Computed values

compound & space group & system & functional & remark & result \\
\hline
BaSr2AlO4F & I4/mcm & Cl on O's site, in the growth that favours it most & r2SCAN with HSE06 band edges & - & defect formation energy ΔH_D,q (q = +1, E_F = E_V) -1.49 eV \\
Tl₂(IO₃)₃ & P-1 & interstitial hydrogen atom, in equilibrium with the phases into which the crystal would decompose & r2SCAN with HSE06 band edges & - & defect formation energy ΔH_D,q (q = +1, E_F = E_V) -0.70 eV; defect formation energy ΔH_D,q (q = -1, E_F = E_V) 3.55 eV \\
hexagonal antiperovskite Ba₃SbN & - & substitutional chromium impurity at the barium site, in the growth that favours it most & r2SCAN+rVV10 with HSE06 band edges & further charges may be stable & defect formation energy ΔH_D,q (q = +1, E_F = E_V) 0.98 eV; defect formation energy ΔH_D,q (q = 0, E_F = E_V) 1.68 eV \\
Zn5SeS4 & I-4m2 & interstitial S, in the growth that favours it most & r2SCAN with HSE06 band edges & - & defect formation energy ΔH_D,q (q = +1, E_F = E_V) 1.96 eV; defect formation energy ΔH_D,q (q = 0, E_F = E_V) 2.49 eV; defect formation energy ΔH_D,q (q = -2, E_F = E_V) 8.36 eV \\